## CuPdO$_{2}$ (R-3m, #166)
r2SCAN meta-GGA results
lowest q = 0 optical phonon frequency ν$_{opt}$ (minus sign if imaginary): 151.8 cm-1